We ran DFT-HSE06 on neutral Al on the Li site in Rb2LiAlH6 (space group P-3m1) (60-atom simulation cell) and found that its theoretical widest DOS gap near the Fermi level EF is 2.321 eV and its theoretical electronic gap between occupied and empty levels is 0.750 eV.